Calculated properties

Compound & Space group & Method & Lowest zone-center optical phonon frequency (negative if imaginary) [cm^-1] \\
\hline
NbSi$_{3}$C$_{4}$ & R3m, rhombohedral & PET-OMAD-S (machine-learned potential) & 82.27 \\